compound, space group, system, functional, result
Cr2N5W3, P-6m2, -, BEEF-vdW, density of states within about 0.4 eV of the Fermi energy 0.746 states/eV per atom
BeSb2Si, I-42d, T/K = 600, r²SCAN+rVV10, cubic force at classical thermal amplitudes (% of harmonic) 22; 4ph percentage of the scattering rate of heat-carrying modes 31; percent of lattice heat conduction due to interband phonon tunneling 1
Sr2NBr(10-14) on an AlInP2(100) [zincblende (110)] substrate, -, -, r²SCAN+rVV10 with HSE06 band edges, barrier height for holes going from Sr2NBr to AlInP2 0.23 eV; barrier height for electrons going from AlInP2 to Sr2NBr 0.92 eV
CdPb2SnTe4, P4mm, -, PET-OMat-S (machine-learned potential), atomic volume 33.3 Å3/atom